Within DFT (r2SCAN), NaNiVO<sub>4</sub> (#148) is found to have a total spin moment per formula unit of 0.00 μB.
B2 WMo (#221) was studied in DFT (r2SCAN), where its M<sub>tot</sub> equals 0.00 μB per formula unit.